Computed values

SrZn2P2 (P-3m1) was studied in r²SCAN, where its isochoric heat capacity (50 K) equals 33.5 J/(mol K), its isochoric heat capacity (100 K) equals 74.0 J/(mol K), its isochoric heat capacity (200 K) equals 106.0 J/(mol K), its isochoric heat capacity (298 K) equals 115.5 J/(mol K), its isochoric heat capacity (600 K) equals 122.5 J/(mol K) and its isochoric heat capacity (1000 K) equals 124.0 J/(mol K).